Within r2SCAN, orthorhombic Ba3Zn4Sn4 in Immm is found to have a C_abs/V of a small sphere in water (400–700 nm) of 14 μm²/μm³ and a C_abs/V of a small sphere in water (700–1350 nm) of 4.6 μm²/μm³.